Computed values

formula; space group; method; remark; magnetic moment [μB/formula unit]
Hf2TaC2N; P63/mmc; r²SCAN; -; 0.00
trigonal Cu2Pt2Co; P-3m1; r²SCAN; another spin order may be lower; 2.38
monoclinic NiZnP2S6; P2/m; r2SCAN+rVV10; -; 0.00
trigonal AlGa2Pt2; P-3m1; r²SCAN; -; 0.00
rhombohedral Ni2K5F12; R-3m; r2SCAN+U; the magnetic order is undecided; 1.00
orthorhombic AlCrSe3; Cmc2_1; r2SCAN+rVV10; -; 3.0
rhombohedral Ag3RbCs2As2; R-3m; r2SCAN+rVV10; -; 0.00
trigonal Cu2BaS2; P-3m1; r²SCAN; -; 0.00
tetragonal AlIr2USi; P4/nmm; r²SCAN; -; 0.00
rhombohedral ZnLaAsO; R-3m; r²SCAN; -; 0.00
orthorhombic Hf3PbO8; Pmmm; HSE; -; 0.00
rhombohedral Co3GeO6; R3; r²SCAN; -; 0.00
monoclinic LaSeBr; P2_1/c; r2SCAN+rVV10; -; 0.00
MgVI4; P2/m; BEEF-vdW; another spin order may be lower; 3.0
elpasolite BiNaRb2F6; -; r²SCAN; -; 0.00
tetragonal IrMn2Ge; P4/mmm; r²SCAN; -; 0.00
trigonal HgGeTeO6; P312; r2SCANh; -; 0.00
Ta6C3N; R3; vdW-DF-cx; -; 0.00
trigonal ZnMgTe2; P3m1; optB86b-vdW; -; 0.00
triclinic W4Mn2K3Cs9O24; P-1; r2SCAN+U; the magnetic order is undecided; 2.00
rhombohedral GaRu2Mn; R-3m; vdW-DF2; -; 0.00
tetragonal Ni2YB2C; I4/mmm; optB86b-vdW; -; 0.00
CrMnRh4Al2; P4/mmm; r²SCAN; -; 0.00
pyrochlore Pt2Lu2O7; -; r²SCAN; -; 0.00